SevenNet-0 (machine-learned potential) gives SnNiAg2 (space group Pmmn) a volume of the unit cell (8 atoms) of 137.3 Å³.
PBEsol+D3(BJ) predicts that Zn5Mg2S7 (space group R3m) has a unit-cell volume (hexagonal axes, Z = 3) of 839.6 Å³.
PET-MAD-S 1.6 (machine-learned potential) predicts that Cu2Ag (space group I4/mcm) has a volume of the conventional unit cell of 178.2 Å³ and a number of formula units Z of 4.
PBEsol predicts that TlInS2 (thallium indium disulfide) (space group I4/mcm) has a volume of the conventional unit cell of 396.2 Å³ and a number of formula units Z of 4.